{"formula": "Li2Cu5Si4O14", "sg": "P-1, no. 2", "xc": "r2SCAN and HSE06", "maximum polar-mode LO frequency ωLO [cm^-1]": 1076}
{"formula": "Lu6Ge4O17", "sg": "P2/c, no. 13", "xc": "r²SCAN", "maximum polar-mode LO frequency ωLO [cm^-1]": 893}
{"formula": "Sr(IO3)2·H2O", "sg": "C2/c, no. 15", "xc": "r²SCAN", "remark": "has imaginary modes", "maximum polar-mode LO frequency ωLO [cm^-1]": 3606}
{"formula": "Sr3SiO", "sg": "Imma, no. 74", "xc": "r2SCAN and r2SCAN+rVV10", "maximum polar-mode LO frequency ωLO [cm^-1]": 363}
{"formula": "cubic CaHfF6", "xc": "r²SCAN", "maximum polar-mode LO frequency ωLO [cm^-1]": 600}
{"formula": "W2MoTe6", "sg": "P3m1, no. 156", "xc": "r2SCAN and r2SCAN+rVV10", "maximum polar-mode LO frequency ωLO [cm^-1]": 293}
{"formula": "Na2Cu2(P2O7)F2", "sg": "C2/c, no. 15", "xc": "PBEsol+U", "maximum polar-mode LO frequency ωLO [cm^-1]": 1210}
{"formula": "FeGaF6", "sg": "R-3", "xc": "r2SCAN+U and HSE06", "maximum polar-mode LO frequency ωLO [cm^-1]": 669}
{"formula": "Ca3MoN3", "sg": "Cmcm, no. 63", "xc": "r2SCAN+U and PBEsol+U", "maximum polar-mode LO frequency ωLO [cm^-1]": 774}
{"formula": "Y3WO7", "sg": "C2221", "xc": "r2SCAN+U and HSE06", "maximum polar-mode LO frequency ωLO [cm^-1]": 836}
{"formula": "Ag3Sc3TiSe8", "sg": "R-3m", "xc": "r²SCAN", "maximum polar-mode LO frequency ωLO [cm^-1]": 288}
{"formula": "Mg3ZnO4", "sg": "Pm-3m", "xc": "r²SCAN", "maximum polar-mode LO frequency ωLO [cm^-1]": 675}
{"formula": "SrSi(PO4)2", "sg": "C2/m, no. 12", "xc": "r²SCAN", "maximum polar-mode LO frequency ωLO [cm^-1]": 1268}
{"formula": "Cu2CdGeTeS3", "sg": "Cm", "xc": "r²SCAN", "maximum polar-mode LO frequency ωLO [cm^-1]": 365}
{"formula": "CaLaCuSeS2", "sg": "Cmcm, no. 63", "xc": "r²SCAN", "maximum polar-mode LO frequency ωLO [cm^-1]": 307}
{"formula": "Ag2FeF5", "sg": "Immm", "xc": "r2SCAN+U and HSE06", "maximum polar-mode LO frequency ωLO [cm^-1]": 579}
{"formula": "double perovskite LiLa2SbO6", "xc": "r²SCAN", "maximum polar-mode LO frequency ωLO [cm^-1]": 668}
{"formula": "CuGa2AsS2", "sg": "I-4m2, no. 119", "xc": "r²SCAN", "maximum polar-mode LO frequency ωLO [cm^-1]": 329}
{"formula": "AgScSe2", "sg": "P2_12_12_1, no. 19", "xc": "r²SCAN", "maximum polar-mode LO frequency ωLO [cm^-1]": 277}
{"formula": "PbS2", "sg": "I4/mcm, no. 140", "xc": "r²SCAN", "maximum polar-mode LO frequency ωLO [cm^-1]": 194}
{"formula": "ZrP2S7", "sg": "Fddd, no. 70", "xc": "r2SCAN and r2SCAN+rVV10", "maximum polar-mode LO frequency ωLO [cm^-1]": 640}
{"formula": "SiBPN4", "sg": "R3", "xc": "r²SCAN", "maximum polar-mode LO frequency ωLO [cm^-1]": 1538}
{"formula": "TlScSe2", "sg": "R-3m, no. 166", "xc": "r2SCAN and r2SCAN+rVV10", "maximum polar-mode LO frequency ωLO [cm^-1]": 296}
{"formula": "Cs2PoBr6", "sg": "Fm-3m, no. 225", "xc": "r2SCAN and r2SCAN+rVV10", "maximum polar-mode LO frequency ωLO [cm^-1]": 200}
{"formula": "YIn(AsO4)2", "sg": "I-4m2, no. 119", "xc": "r²SCAN", "maximum polar-mode LO frequency ωLO [cm^-1]": 940}
{"formula": "YAP (YAlO3)", "xc": "r²SCAN", "maximum polar-mode LO frequency ωLO [cm^-1]": 762}
{"formula": "CoZrF6", "sg": "R-3m, no. 166", "xc": "r2SCAN+U and HSE06", "remark": "has imaginary modes", "maximum polar-mode LO frequency ωLO [cm^-1]": 655}
{"formula": "Cu2FeSnS4", "sg": "P-42m, no. 111", "xc": "r2SCAN+U and PBEsol+U", "maximum polar-mode LO frequency ωLO [cm^-1]": 344}
{"formula": "Ca2GeB2O7", "sg": "P-42_1m, no. 113", "xc": "r²SCAN", "maximum polar-mode LO frequency ωLO [cm^-1]": 1308}
{"formula": "Ba(XeF2)5(AsF6)2", "sg": "Fmmm, no. 69", "xc": "r²SCAN", "maximum polar-mode LO frequency ωLO [cm^-1]": 718}
{"formula": "wurtz-stannite Cu2HgSiSe4", "xc": "r²SCAN", "maximum polar-mode LO frequency ωLO [cm^-1]": 417}
{"formula": "Sr3CaCoO6", "sg": "R-3c, no. 167", "xc": "r2SCAN+U and HSE06", "maximum polar-mode LO frequency ωLO [cm^-1]": 592}